compound  symmetry  method  result
LuRhI  P-3m1  r²SCAN+rVV10  volume of the unit cell (6 atoms) 166.1 Å³; volume per atom 27.69 Å³
Cd2TeSe  P-4m2  HSE06+D3  unit-cell volume (4 atoms) 122.0 Å³
VI2Br  Amm2  r²SCAN+U+rVV10  volume of the conventional unit cell 542.1 Å³; number of atoms in the cell 16
Y5Ge4Se14  P1  r²SCAN+rVV10  unit-cell volume 1124 Å³; number of formula units Z 2
Ca5Mo2N7  P-1  r2SCAN  volume of the unit cell (28 atoms) 438.5 Å³; volume per atom 15.66 Å³
CaMg2Sb2  P-3m1  PW91  unit cell volume (Z = 1) 145.3 Å³
In4Si3GeO14  P1  MACE-MPA-0+D3(BJ) (machine-learned potential)  conventional cell volume 271.9 Å³; number of atoms in the cell 22
SrSnF6  R-3  r2SCAN  cell volume V (hexagonal axes) 316.1 Å³; number of atoms in the cell 24
TiNiCuZn  F-43m  PET-OMat-S (machine-learned potential)  volume of the conventional unit cell (Z = 4) 208.7 Å³
BaSrHfTiO6  P4_2/mmc  MACE-MPA-0+D3(BJ) (machine-learned potential)  volume of the unit cell (20 atoms) 267.3 Å³; volume per atom 13.37 Å³
CrSCl  F-43m  r²SCAN+rVV10  unit cell volume (48 atoms) 959.5 Å³
CdGe2O5  P-1  MACE-MPA-0+D3(BJ) (machine-learned potential)  cell volume V 183.8 Å³; number of formula units Z 2
Ti2VSn  P4_2/mmc  LDA  cell volume V (Z = 2) 127.0 Å³
Rh2CuNiAl2  Cmmm  PET-OMat-S (machine-learned potential)  unit cell volume 377.1 Å³; number of atoms in the cell 24
Mg4CdSe5  R3m  r²SCAN+rVV10  volume of the unit cell (hexagonal axes) 795.0 Å³; number of formula units Z 3
Co4Pt3Pd2Ni  P4/mmm  PBEsol  conventional cell volume 128.5 Å³; number of atoms in the cell 10
Ca3GaN3  Cm  r2SCAN  cell volume V (Z = 2) 212.2 Å³; volume per atom 15.16 Å³
Y4SeS5  P-1  r2SCAN  cell volume (10 atoms) 265.4 Å³
TiPdIn  Cmcm  PBEsol  volume of the conventional unit cell 202.7 Å³; number of atoms in the cell 12; volume per atom 16.89 Å³
B2 CoGa  Pm-3m  PBE  unit-cell volume (Z = 1) 23.92 Å³
YFe2Ge2  I4/mmm  PBE  volume of the conventional unit cell 162.9 Å³; number of formula units Z 2; volume per atom 16.29 Å³
TaPtGa  F-43m  r2SCAN  unit cell volume (12 atoms) 218.3 Å³
ScNiAl  P-62m  r2SCAN  unit-cell volume 141.6 Å³; number of formula units Z 3
CsBa2TaNb2O8S2  P4/mmm  PBE  conventional cell volume 286.6 Å³; number of atoms in the cell 16